Calculated properties

## Sc2Pd3Al (space group P-3m1, No. 164), cadmium at the aluminum position, 1/8 substitution
PBEsol results
ΔE_sub: 0.70 eV

## V2Rh9Al (space group P4/mmm, No. 123), zinc at the aluminum position, 1/4 substitution
HSE06 results
ΔE_sub: 1.68 eV